First-principles data

r2SCAN predicts that CuGaSeS (space group I212121) (at 300 K) has a lattice contribution to the thermal conductivity along a within one grain of size 100 nm of 2.9 W/(m·K), a grain-interior phonon thermal conductivity parallel to b at 100 nm grain size of 3.2 W/(m·K) and a grain-interior phonon thermal conductivity parallel to c at 100 nm grain size of 2.9 W/(m·K).